Computed values

DFT-r2SCAN predicts that LaSn$_{4}$ (Imma, orthorhombic) (remark: metallic, and in good metals electrons carry most of the heat) has a Pugh ratio (K/G) of 2.65, a longitudinal speed of sound of 3.37 km/s, a speed of sound (transverse waves) of 1.69 km/s, an average elastic wave velocity v$_{m}$ of 1.90 km/s, a Debye temperature θ$_{D}$ of 186 K and a minimum lattice thermal conductivity of 0.41 W/(m·K).